Calculated properties

Task: estimate the GGA-PBEsol result for AlGaNP (P3m1).
Answer: conventional cell volume 60.12 Å³, number of atoms in the cell 4 and volume per atom 15.03 Å³

Q: What does r2SCAN+rVV10 give for LiSn3Te4 (Cmmm)?
A: The cell volume V is 473.0 Å³ and the number of formula units Z is 2.

Task: estimate the LAK result for NiTiSb (P4/nmm).
Answer: unit cell volume 103.3 Å³ and number of formula units Z 2

Task: estimate the SevenNet-l3i5 (machine-learned potential) result for Ag2TeI4 (I4/m) (remark: doubtful: it relaxed to a cell whose proportions differ from the given one's by over 8%).
Answer: unit-cell volume (14 atoms) 620.0 Å³ and volume per atom 44.29 Å³

Task: estimate the GGA-PBEsol result for In3Cu2Au (P-3m1).
Answer: unit-cell volume (12 atoms) 233.1 Å³ and volume per atom 19.43 Å³

Q: What does SOGGA give for Mg2WPt3 (P4/mmm)?
A: The volume of the unit cell (Z = 1) is 91.03 Å³.

Task: estimate the GGA-PBEsol result for Sn3CGe2 (P3m1).
Answer: volume of the unit cell (Z = 1) 144.9 Å³

Task: estimate the r²SCAN result for Si4N5 (C2/m).
Answer: cell volume (Z = 4) 402.1 Å³

Q: What does r²SCAN give for InCdRh2 (P4/mmm)?
A: The unit cell volume (4 atoms) is 65.24 Å³.

Task: estimate the HSE06 result for AlB2-type CrB2 (P6/mmm).
Answer: conventional cell volume (Z = 1) 23.85 Å³

Q: What does LDA give for AuCd-type IrMo?
A: The unit-cell volume (Z = 2) is 56.88 Å³ and the volume per atom is 14.22 Å³.

Q: What does r2SCAN+SOC give for ZrHfC2 (Pmmn)?
A: The volume of the conventional unit cell is 102.1 Å³, the number of formula units Z is 2 and the volume per atom is 12.76 Å³.

Q: What does r²SCAN give for MoMgKF6 (Pmma)?
A: The unit cell volume is 264.2 Å³, the number of formula units Z is 2 and the volume per atom is 14.68 Å³.

Q: What does r²SCAN give for Al2CuV (P4/mmm)?
A: The cell volume (4 atoms) is 53.70 Å³.

Task: estimate the r²SCAN result for Hf2ZrGeO8 (Pmm2).
Answer: unit cell volume 230.8 Å³ and number of atoms in the cell 12

Q: What does PBE+D3(BJ) give for AuSbSSe (R3m)?
A: The conventional cell volume (hexagonal axes) is 262.2 Å³ and the number of atoms in the cell is 12.

Q: What does r²SCAN give for PbAc2Te (R-3m)?
A: The volume of the unit cell (hexagonal axes) is 482.6 Å³, the number of formula units Z is 3 and the volume per atom is 40.22 Å³.

Q: What does GGA-PBEsol give for AlGaIn2As4 (I-4)?
A: The volume of the conventional unit cell (16 atoms) is 404.4 Å³ and the volume per atom is 25.28 Å³.

Q: What does r2SCAN+rVV10 give for NdPb4Te5 (R-3m)?
A: The unit cell volume (hexagonal axes, Z = 3) is 1035 Å³.

Task: estimate the CHGNet 0.3.0 (machine-learned potential) result for BeMg3N2O (P4/mmm).
Answer: volume of the unit cell (7 atoms) 72.58 Å³

Task: estimate the GGA-PBEsol result for LiSbS2 (I41/amd).
Answer: volume of the unit cell (16 atoms) 314.0 Å³

Task: estimate the Tersoff (force field) result for ZnO (I4cm) (remark: doubtful: it relaxed to a cell whose proportions differ from the given one's by over 8%).
Answer: unit-cell volume 229.5 Å³ and number of formula units Z 8

Task: estimate the GGA-PBEsol result for NaCs2AsBr2Cl4 (I4/mmm).
Answer: unit cell volume (Z = 2) 600.7 Å³

Task: estimate the PET-OMAD-S+D3(BJ) (machine-learned potential) result for tetragonal TiSrO3.
Answer: cell volume V 230.1 Å³ and number of atoms in the cell 20

Q: What does rVV10 give for TlHS (P-1)?
A: The conventional cell volume (Z = 2) is 143.7 Å³ and the volume per atom is 23.94 Å³.

Q: What does r2SCAN-L give for AuPdLaCa (F-43m)?
A: The cell volume V is 392.2 Å³ and the number of formula units Z is 4.

Task: estimate the r2SCAN+rVV10 result for CdLuAsSe (P63mc).
Answer: unit cell volume (Z = 2) 203.3 Å³

Task: estimate the PET-MAD-S 1.6 (machine-learned potential) result for Ta6CN2 (P312).
Answer: volume of the conventional unit cell 121.1 Å³ and number of formula units Z 1

Q: What does r²SCAN give for BiZr2P (P63/mmc)?
A: The volume of the conventional unit cell is 176.0 Å³ and the number of formula units Z is 2.

Task: estimate the r²SCAN result for Ag2RhMg6 (P-3m1).
Answer: volume of the conventional unit cell (9 atoms) 165.0 Å³

Task: estimate the r²SCAN result for SnCoSc (P-62m).
Answer: unit cell volume 157.4 Å³ and number of atoms in the cell 9

Q: What does GGA-PBEsol give for AlGa2PN2 (P3m1)?
A: The conventional cell volume (6 atoms) is 83.45 Å³ and the volume per atom is 13.91 Å³.